crystal & space group & theory & result \\
\hline
BaYTe₂ & P6₃/mmc & DFT-r2SCAN & cell volume V 282.4 Å³; number of atoms in the cell 8 \\
LaPtGa₂Al & Imm2 & DFT-PBEsol & cell volume V (10 atoms) 196.3 Å³ \\
MoRu₃ & Pmm2 & PET-OMAD-S (machine-learned potential) & cell volume V (Z = 1) 55.12 Å³ \\
Ir₁₀NiAg & I4/mmm & DFT-r2SCAN & cell volume V (24 atoms) 339.9 Å³ \\
Ag2SiSeTe2 & Cmc21 & DFT-HSE06 & cell volume V (24 atoms) 685.5 Å³ \\
Pb15HfZr16O48 & Cm & DFT-r2SCAN & cell volume V 2298 Å³; number of atoms in the cell 160 \\
LiTi2S4 & Fd-3m & AM05 & cell volume V (56 atoms) 1022 Å³ \\
ZrS3 & P21/m & HSEsol & cell volume V 166.5 Å³; number of atoms in the cell 8 \\
Sr₂SbBr & R3̄m & r2SCAN+rVV10 & cell volume V (hexagonal axes) 433.2 Å³; number of atoms in the cell 12; volume per atom 36.10 Å³ \\
Zr₄NiIr & I422 & DFT-r2SCAN & cell volume V (Z = 2) 230.8 Å³; volume per atom 19.23 Å³ \\
FeAsF₆ & R3 & r2SCAN+U & cell volume V (hexagonal axes) 324.0 Å³; number of formula units Z 3 \\
LaPd₈Cu₄ & I4/mmm & DFT-r2SCAN & cell volume V 395.7 Å³; number of atoms in the cell 26; volume per atom 15.22 Å³ \\
PbLaAgS₂Se & Cmcm & DFT-HSE06 & cell volume V 627.1 Å³; number of atoms in the cell 24 \\
GeAs₂S₂Te₂ & I4̄m2 & DFT-r2SCAN & cell volume V 343.8 Å³; number of formula units Z 2 \\
B₂NP & R3m & PET-OMat-S (machine-learned potential) & cell volume V (hexagonal axes, Z = 3) 105.6 Å³ \\
RaZnSbAs & P4/nmm & DFT-r2SCAN & cell volume V 231.7 Å³; number of formula units Z 2 \\
YMn₂B₂ & I4/mmm & DFT-r2SCAN & cell volume V (Z = 2) 124.5 Å³ \\
SrIn₅ & P6/mmm & DFT-r2SCAN & cell volume V (Z = 1) 166.4 Å³ \\
MnRhCoAl & P4̄2m & DFT-PBEsol & cell volume V 196.5 Å³; number of formula units Z 4 \\
Pt₂AgIn₄ & R3̄m & DFT (LDA) & cell volume V (hexagonal axes) 442.7 Å³; number of atoms in the cell 21 \\
ordered TaTe₀.₅Se₁.₅ & P6₃mc & vdW-DF-cx & cell volume V 268.7 Å³; number of atoms in the cell 12 \\
ordered CsPbBr₂.₇₅Cl₀.₂₅ & Pm & PET-OMAD-S+D3(BJ) (machine-learned potential) & cell volume V 679.3 Å³; number of atoms in the cell 20 \\
BeCN₂ & Cmc2₁ & DFT-r2SCAN & cell volume V 151.0 Å³; number of formula units Z 4 \\
Au₃Ag₂Cu₇ & P4̄m2 & EAM (force field) & cell volume V 170.4 Å³; number of atoms in the cell 12; volume per atom 14.20 Å³ \\
stannite-type Cu₂HgGeTe₄ & - & DFT-HSE06 & cell volume V 461.1 Å³; number of atoms in the cell 16 \\
PbSi₃CGe₃ & Pmm2 & GFN1-xTB (tight binding) & cell volume V 171.1 Å³; number of formula units Z 1 \\
In₆N₅As & P31m & DFT-r2SCAN & cell volume V (Z = 1) 207.0 Å³ \\
NaAuSn & Pnma & DFT-r2SCAN & cell volume V 280.0 Å³; number of atoms in the cell 12 \\
BP (boron monophosphide) & P6₃/mmc & GFN1-xTB (tight binding) & cell volume V 62.90 Å³; number of formula units Z 2 \\
CaRuSi₂ & P4/mmm & DFT-r2SCAN & cell volume V 65.00 Å³; number of formula units Z 1; volume per atom 16.25 Å³ \\
Ca8Bi5S & I-4 & r2SCAN+rVV10 & cell volume V 847.6 Å³; number of formula units Z 2 \\
Sc₆Bi₂SbS₃ & C2/m & MS1 & cell volume V (Z = 2) 524.7 Å³ \\